DFT (r2SCAN) predicts that BaSr2(AsO4)2 [R-3m, #166] has a C11 of 133 GPa, a C12 of 52.7 GPa, a C13 of 57.7 GPa, a C33 of 188 GPa, a C44 of 40.0 GPa and a C14 of -8.3 GPa.

hybrid DFT (HSE06) gives a potassium interstitial defect in non-crystalline Si2N2O (remark: this method failed its lab check in oxides; a learned potential made the glass; the carrier often lies away from the defect) a standard deviation of the (+1/0) charge transition level above the VBM across sites of 0.40 eV.

r2SCAN+rVV10 gives C8H18BrLiN2O4 [Fdd2, #43] a shear modulus of elasticity of 6.6 GPa, a Young's modulus E of 17.2 GPa, a Poisson's ratio σ of 0.31, a crystallographic density Dx of 1.52 g/cm^3, a bulk modulus of 14.3 GPa and a Ranganathan–Ostoja-Starzewski anisotropy index of 3.7.

DFT (r2SCAN) predicts that Cs4Mg3CdF12 [R-3m] has an ab-plane effective electron mass of 0.69 m0 and a me* along c of 1.2 m0.